{"compound": "rhombohedral B5P3Sb2", "space_group": "R3m", "method": "r2SCAN+SOC", "unit cell volume (hexagonal axes, 30 atoms) [Å³]": 425.5}